Computed values

Compound, Symmetry, Case, experimental value, Method, Remark, Result
ScInNb2O8, P2, +1.5% shear strain between [001] and [010], -, GGA-PBE, doubtful, reciprocal of the direction-averaged inverse hole effective mass 2.496 m_0
marcasite-type ruthenium diphosphide, "Pnnm, orthorhombic", -, -, DFT-LDA, doubtful, reciprocal of the direction-averaged inverse hole effective mass 0.257 m_0
Li7SbO6, "R3, rhombohedral", -, -, GGA-PBEsol, doubtful, reciprocal of the direction-averaged inverse hole effective mass 4.791 m_0
ordered Mg0.5Hg0.5Se, "R3m, rhombohedral", at 4.5 GPa, -, GGA-PBE, -, reciprocal of the direction-averaged inverse hole effective mass 0.159 m_0
NaCl-type sodium bromide, -, "biaxial ε_∥ = -0.5%, (110) plane", -, DFT-LDA, -, reciprocal of the direction-averaged inverse hole effective mass 0.916 m_0; energy relative to the unstrained structure 0.194 meV/atom; average in-plane stress (tensile positive) -0.254 GPa
Ba2SnZrO6, P4/mmm, -, -, GGA-PBEsol, doubtful, reciprocal of the direction-averaged inverse hole effective mass 1.162 m_0
Ga2AlAs3, "I-4m2, tetragonal", +1.5% strain applied along the [100] axis, -, GGA-PBE, -, reciprocal of the direction-averaged inverse hole effective mass 0.129 m_0
GeTiO3, Pm-3m, -, -, DFT-LDA, doubtful, reciprocal of the direction-averaged inverse hole effective mass 1.414 m_0
stishovite (SiO2), P42/mnm, -3.6% uniaxial strain along [110], -, GLLB-SC, -, reciprocal of the direction-averaged inverse hole effective mass 1.351 m_0
HfTi3O8, C2/m, -0.75% uniaxial strain along [001], -, r²SCAN, -, "reciprocal of the direction-averaged inverse hole effective mass 2.458 m_0; energy relative to the unstrained structure 0.290 meV/atom; uniaxial stress (+ tensile, − compressive) -1.143 GPa"
cristobalite-type boron phosphate, -, "biaxial ε_∥ = +3%, (100) plane", -, r²SCAN, -, reciprocal of the direction-averaged inverse hole effective mass 3.833 m_0; energy relative to the unstrained structure 11.14 meV/atom; average in-plane stress (tensile positive) 6.149 GPa
zinc blende boron phosphide, -, "-4.5% equibiaxial strain in (111), other strain components zero", -, PBE+D3(BJ), -, reciprocal of the direction-averaged inverse hole effective mass 0.289 m_0; energy relative to the unstrained structure 74.46 meV/atom; average in-plane stress (tensile positive) -24.96 GPa
cubic magnesium germanide, -, at 3 GPa, "Mg2Ge (CaF2 type, Fm-3m) at ambient pressure: hole mass 0.31 m_e (two degenerate upper valence bands, single value)", GGA-PBE, -, reciprocal of the direction-averaged inverse hole effective mass 0.131 m_0
ZB gallium arsenide, -, at 6 GPa, GaAs (F-43m) at ambient pressure: hole mass 0.5 m_e (298 K), GGA-PBE, -, reciprocal of the direction-averaged inverse hole effective mass 0.100 m_0
alpha-sodium cobalt oxide, -, at 10 GPa, -, revPBE, doubtful, reciprocal of the direction-averaged inverse hole effective mass 3.727 m_0
ScInSiGeO7, "P1, triclinic", -, -, r²SCAN, -, reciprocal of the direction-averaged inverse hole effective mass 2.168 m_0
Al2GaN3, "I4/mmm, tetragonal", in the unit cell of Sc2GaN3, -, rev-vdW-DF2, -, reciprocal of the direction-averaged inverse hole effective mass 0.753 m_0
HfSnS4, "I-4, tetragonal", -, -, GGA-PBE, doubtful: it relaxed to a cell whose proportions differ from the given one's by over 8%, reciprocal of the direction-averaged inverse hole effective mass 1.533 m_0
Zn6S5Se, "P3m1, trigonal", -, -, GGA-PBEsol, -, reciprocal of the direction-averaged inverse hole effective mass 0.403 m_0
Ti2ZrO6, "Immm, orthorhombic", in the unit cell of Hf2ZrO6, -, mBJ, doubtful, reciprocal of the direction-averaged inverse hole effective mass 0.675 m_0
NaN3 (sodium azide), "R-3m, rhombohedral", at 10 GPa, -, PBEsol+D3(BJ), -, reciprocal of the direction-averaged inverse hole effective mass 1.725 m_0
Cd3Zn2S3Se2, "R3m, rhombohedral", -, -, revTPSS, -, reciprocal of the direction-averaged inverse hole effective mass 0.289 m_0
wurtzite AlN, P63mc, "+1% biaxial strain in the (10-10) plane, other dimensions held", -, GGA-PBEsol, -, reciprocal of the direction-averaged inverse hole effective mass 0.640 m_0; energy relative to the unstrained structure 2.983 meV/atom; average in-plane stress (tensile positive) 4.588 GPa
ordered Sc0.75Al0.25N, "I4/mmm, tetragonal", "biaxial ε_∥ = -0.5%, (001) plane", -, GGA-PBE, -, reciprocal of the direction-averaged inverse hole effective mass 0.317 m_0
CsSnP, "P4/nmm, tetragonal", -, -, r²SCAN+D3(BJ), -, reciprocal of the direction-averaged inverse hole effective mass 1.109 m_0
ordered W0.5Mo0.5S2, "Pmma, orthorhombic", -, -, rev-vdW-DF2, -, reciprocal of the direction-averaged inverse hole effective mass 0.749 m_0
ordered Na0.25Li1.75Se, "P-43m, cubic", -, -, DFT-LDA, -, reciprocal of the direction-averaged inverse hole effective mass 0.609 m_0; largest normal-mode wavenumber at the simulation cell's Brillouin-zone center 467.6 cm^-1; mixing energy relative to Li2Se and Na2Se in the Fm-3m structure 22.39 meV/atom
MgZn5O6, "P31m, trigonal", "biaxial ε_∥ = -0.75%, (0001) plane", -, optB88-vdW, -, reciprocal of the direction-averaged inverse hole effective mass 0.576 m_0
In2GaN3, "Immm, orthorhombic", -, -, AM05, doubtful: the gap is so narrow that the bands may be inverted, reciprocal of the direction-averaged inverse hole effective mass 0.635 m_0
zinc blende gallium phosphide, "F-43m, cubic", "biaxial ε_∥ = +1.5%, (001) plane", "unstrained GaP (zincblende, F-43m): hole mass 0.5 m_e (300 K)", PBE+rVV10L, -, reciprocal of the direction-averaged inverse hole effective mass 0.189 m_0; energy relative to the unstrained structure 3.550 meV/atom; average in-plane stress (tensile positive) 1.915 GPa
rutile TiO2, P42/mnm, -, "TiO2 (anatase, I41/amd): hole mass 0.8 m_e (298 K)", r²SCAN, -, reciprocal of the direction-averaged inverse hole effective mass 2.812 m_0
NaCl-type silver chloride, -, at 2 GPa, "AgCl (Fm-3m) at ambient pressure: Young's modulus 20 GPa, C11 58.6 GPa (295 K), C12 36.2 GPa (single crystal, 293 K, ultrasonic); AgCl (rocksalt, Fm-3m) at ambient pressure: shear modulus 8.1 GPa", DFT-LDA, -, reciprocal of the direction-averaged inverse hole effective mass 0.557 m_0; G_VRH 8.70 GPa; modulus of elasticity (Hill average) 25.19 GPa; second-order elastic constant C11 116.9 GPa; second-order elastic constant C12 61.35 GPa